LaNiSn [P6_3/mmc] / DFT (PBEsol) / unit cell volume 137.2 Å³ / number of atoms in the cell 6
YScO3 [P6_3/mmc] / PET-OMat-S+D3(BJ) (machine-learned potential) / cell volume V 135.0 Å³ / number of atoms in the cell 10 / volume per atom 13.50 Å³